{"compound": "GdAgTl", "space_group": "P-6m2, no. 187", "method": "DFT-r2SCAN", "N(E_F) [per eV per atom]": 0.54}
{"compound": "Zr2FeIr", "space_group": "Fm-3m, no. 225", "method": "DFT-r2SCAN", "mean atomic volume [Å³/atom]": 17.2}
{"compound": "Ba6P2N", "space_group": "P21/c, no. 14", "method": "r2SCAN+rVV10", "μ_0M_s [T]": 0.037}
{"compound": "a-Al2O3/crystalline PdTa interface, with 7 O/nm² at the interface", "method": "r2SCAN with HSE06 band edges", "remark": "a learned potential made the glass; doubtful", "barrier height Φ_Bp [eV]": 3.379}
{"compound": "Gd5Ru19P12", "space_group": "P-62m", "method": "DFT-r2SCAN", "enthalpy of formation [eV per atom]": -0.92}
{"compound": "K2CaSiO4", "space_group": "Pca21, no. 29", "method": "DFT-HSE06", "computed energy gap [eV]": 5.33}
{"compound": "GdSnO", "space_group": "C2/m, no. 12", "method": "DFT-PBEsol", "polycrystalline longitudinal elastic wave velocity v_l [km s⁻¹]": 3.973, "polycrystalline shear wave velocity [km s⁻¹]": 2.137, "elastic-constant Debye temperature T_D [K]": 259.1}
{"compound": "CuCdAlS3", "space_group": "Cm, no. 8", "method": "DFT-HSE06", "computed smallest direct band-gap energy E_g,dir [eV]": 1.93, "computed band gap in the presence of spin-orbit coupling [eV]": 1.93}
{"compound": "LaCuO3", "space_group": "Pbcm, no. 57", "system": "at T = 300 K", "method": "DFT-r2SCAN", "frequency ω at which the normalized cumulative κ_L of 100 nm grains reaches 50% [cm⁻¹]": 78, "frequency ω at which the normalized cumulative κ_L of 100 nm grains reaches 90% [cm⁻¹]": 238}
{"compound": "CoNiCuAl2", "space_group": "P3m1, no. 156", "system": "P = 12 GPa", "method": "DFT-PBEsol", "mean atomic volume [Å³/atom]": 12.0}
{"compound": "HfV3In2C2", "space_group": "P3m1, no. 156", "method": "DFT-r2SCAN", "enthalpy of formation [eV per atom]": -0.48}
{"compound": "TlCl2Br", "space_group": "Cm, no. 8", "system": "P = 3 GPa", "method": "HSE06+D3", "lowest ω_opt(Γ) (< 0 if imaginary) [cm⁻¹]": 33.21}
{"compound": "MnCoB2", "space_group": "P21/m, no. 11", "method": "DFT-r2SCAN", "logarithmic volume derivative of the magnetic moment": 1.77, "B [GPa]": 256}
{"compound": "RbTlGeOSeS", "space_group": "C2/m, no. 12", "method": "r2SCAN+rVV10", "electron effective mass m_n* (density of states) [m_0]": 1.8, "effective density of states at the conduction band edge at room temperature [cm⁻³]": 6.1e+19, "CB1–CB2 separation [eV]": 0.60, "effective mass (holes) [m_0]": 0.63, "valence band DOS mass [m_0]": 4.4, "300 K effective density of valence-band states N_V [cm⁻³]": 2.3e+20}
{"compound": "C11H11N3O", "space_group": "P-1", "method": "r2SCAN+rVV10", "electron effective mass m* [m_0]": 2.80}
{"compound": "Rb6In3As5", "space_group": "Cmce, no. 64", "method": "r2SCAN+rVV10", "enthalpy of formation [eV per atom]": -0.57}